DFT results

Formula, Symmetry, Theory, "Drude plasma frequency from r2SCAN, SOC-corrected where applicable [eV]"
Ba10Bi4O3, I4/mmm, "the bands' velocities (r²SCAN, with PBEsol's spin-orbit correction)", 1.92